Calculated properties

With r²SCAN+rVV10, we obtain for PuUK2S4 (P2/m) a number of 3p electrons per potassium atom in filled states of 6.0, a centre of gravity of the occupied K 3p states with respect to the Fermi energy of -15.00 eV, a number of 6d electrons per uranium atom in filled states of 2.1, a number of 5f electrons per uranium atom in filled states of 3.1, a centre of gravity of the occupied U 5f states with respect to the Fermi energy of -0.70 eV and a number of 6d electrons per plutonium atom in filled states of 2.0. Calculations on holes in Ru3Zr2Sb2 (R3m) with r²SCAN + spin-orbit coupling (remark: The undoped crystal's own electrons and holes change the coefficient by 10 μV/K or more up to 10¹⁸ per cm³ at 600 K and up to 10¹⁹ at 900 K, and the second set's often at heavier doping and lower temperature too. Those values hang on the gap, and on giving electrons and holes the same relaxation time. HSE06 gives these bands a gap of 1.15 eV) yield a largest ratio of power factor to scattering time at 300 K of 7.6 ×10¹⁰ W/(m K² s), a largest ratio of power factor to scattering time at 600 K of 25 ×10¹⁰ W/(m K² s) and a largest ratio of power factor to scattering time at 900 K of 44 ×10¹⁰ W/(m K² s). Calculations on the 119Sn Mössbauer spectrum of Bi3SnAu3 (R-3) with r²SCAN+rVV10 yield a δ_IS (Sn, rel. to CaSnO3 or SnO2) of 2.58 mm/s, a ΔE_Q(Sn) of -0.33 mm/s, a tin electric field gradient (V_zz) of 3.97 ×10²¹ V/m² and a Sn quadrupolar asymmetry parameter η_Q of 0.00. Calculations on Li on Zn's site in MgZnSe2 (Pmn21) with r²SCAN+rVV10 with HSE06 band edges (remark: further charges may be stable) yield a zero-phonon line for electron capture in charge state 0 of 2.39 eV, a lattice relaxation energy for electron capture by the 0 charge state of 0.52 eV, a ⟨ħω⟩ (e⁻ capture, initial q = 0) of 27 meV, a Huang–Rhys factor (lower bound) for electron capture in the 0 charge state of 19.4, a classical barrier for nonradiative electron capture in the 0 charge state of 1.68 eV and an E_em (radiative e⁻ capture, initial charge 0) of 1.87 eV. With r²SCAN, we obtain for GaPd4Ba2As3 (P-4m2) a L* of 77, a CIELAB red-green coordinate a* of -3, a color parameter b* of 32 and a CIELAB chroma of 32. With r²SCAN+rVV10, we obtain for CdAgTeI(11-20) surface (P3m1) a surface ionisation energy of 5.7 eV. With HSE06, we obtain for C13H20O5 (P2_1) a theoretical energy gap of 6.4 eV. Calculations on NbMg15Si16O48 (Cm) with r²SCAN yield a ρ of 4.08 g/cm^3, a ΔE vs. competing phases of 286 meV atom⁻¹ and a crystal binding energy relative to isolated atoms of 5.80 eV/atom. With r²SCAN+rVV10, we obtain for amorphous B58Si42 at 2.279 g/cm³ (remark: a learned potential made the glass) a harmonic heat capacity at 500 K of 1.15 J/g·K and a harmonic heat capacity at 600 K of 1.21 J/g·K. With HSE06, we obtain for an Er_Ba center in Mg2BaSb2 (P-3m1) (remark: 4f levels left out) a donor level (+/0) above E_v of 1.34 eV and a donor level (+/0) below E_c of 0.02 eV. Calculations on SnTi2 (Cmmm) with r²SCAN yield a lowest optical phonon frequency at Γ (imaginary shown as negative) of 106.9 cm-1. In the lab, TeO2 (P41212) shows a refractive index of 2.27 (at 633 nm). With HSE06, we obtain for α-tellurium dioxide (P4_12_12) a strong-absorption edge at α = 10 × 10⁴ cm⁻¹ of 4.640 eV, a reflectance at 589 nm of 13.35 %, a refractive index at 589 nm of 2.151, a 589 nm extinction coefficient of 0.000, a refractive index at 193 nm of 1.987 and a 193 nm extinction coefficient of 1.163.